Computed values

Formula; Symmetry; System; Method; Volume [Å³/atom]
La6Os2PtBr3; C2/m; -; r2SCAN+rVV10; 29.5
orthorhombic lead aluminum tin oxide PbAl2SnO6; Amm2, No. 38; -; BLYP; 12.4
LuNb0.25Ta0.75O4; C2/c, No. 15; randomly mixed alloy; DFT (r2SCAN); 11.8
Sc2Th3N6; R-3c; -; HSEsol; 14.0